AgHf2N (space group No. 194)
functional: HSE06 hybrid DFT
N(E) within ~0.4 eV of EF: 0.328 states/eV per atom

InMn2CuTe4 (space group No. 121)
functional: MS-PBEl
remark: doubtful: it includes the strain energy of another functional's geometry
E_form: -0.33 eV/atom

BiGd3O4I4 (space group No. 38)
functional: HSE06 hybrid DFT
computed band gap: 3.91 eV

DyTi2Ga4 (space group I4/mmm)
functional: r2SCAN meta-GGA
elastic shear modulus: 62.0 GPa
elastic modulus: 155 GPa
Poisson's ratio (μ): 0.25
theoretical density: 7.24 g/cm3
hydrostatic bulk modulus: 102 GPa
universal elastic anisotropy index: 0.44

CaAg2PdF6 (space group C2/m)
functional: r2SCAN shifted to the HSE06 gap
refractive index at 16° from [001] at a wavelength of 589 nm: 1.74
refractive index at 589 nm for light polarized along b: 1.77
refractive index n at 27° from [100] (λ = 589 nm): 1.82

corundum-type Nb2Mg4O9, Li-on-Mg substitution, site 4d at 1/3 2/3 0.02
functional: r2SCAN with HSE06 band edges
remark: further charges may be stable
zero-phonon line for electron capture in charge state 0: 4.12 eV
Franck–Condon shift for electron capture at charge 0: 1.43 eV
⟨ħω⟩ (e⁻ capture, initial q = 0): 57 meV
lower limit on the Huang–Rhys factor for electron capture by a center of charge 0: 25.1
classical electron capture barrier ΔEb (initial charge 0): 1.26 eV
free-to-bound emission peak (radiative electron capture, initial q = 0): 2.68 eV

Bi2SrBaO6 (space group No. 4)
functional: r2SCAN meta-GGA
bulk modulus B: 113 GPa

Sn4AgRh (space group No. 140)
functional: r2SCAN meta-GGA
computed Eg^SOC: 0.00 eV

SbTiO3 (space group No. 160)
functional: HSE06 hybrid DFT
V/N: 13.8 Å3/atom

RhAuS2 (01-15) surface (space group No. 166), top layer half a plane of Au, then S
functional: r2SCAN meta-GGA
change in distance of the outermost Au atoms from the slab midplane on relaxation: -1.16 Å

Cu3Ag3P2S8 (space group No. 1)
functional: r2SCAN+SOC
Seebeck coefficient α at 900 K without doping: -506 μV K⁻¹

Na2KRbSeS (space group No. 44)
functional: r2SCAN meta-GGA
maximum phonon frequency at Γ (simulation cell): 228.7 cm^-1
excess enthalpy over a mechanical mixture of P4mm RbKNa2Se2 and P4mm RbKNa2S2: 3.885 meV atom⁻¹

YbH2P2O7 (space group No. 15)
functional: r2SCAN meta-GGA
V/N: 12.2 Å3/atom

Rb2BiF7 (space group C2/c)
functional: HSE06 hybrid DFT
computed minimum direct energy gap: 4.31 eV
computed Eg^SOC: 4.35 eV
computed smallest direct gap including spin–orbit coupling (SOC): 4.35 eV

ZrGe (space group No. 216)
functional: SCAN
computed minimum vertical band gap: 0.237 eV

In2CrNpO8 (space group Cmmm)
functional: r2SCAN meta-GGA
net magnetic moment μ: 0.00 μB/atom